Task: estimate the r2SCAN meta-GGA result for the 155Gd Mössbauer spectrum of Gd2AlGe6 (space group C2/m).
Answer: Gd IS (vs. SmPd₃ source) 0.66 mm/s, gadolinium nuclear quadrupole coupling e²Qq 1.78 mm/s, V_zz(Gd) 4.05 ×10²¹ V/m² and asymmetry parameter η of the Gd EFG tensor 0.87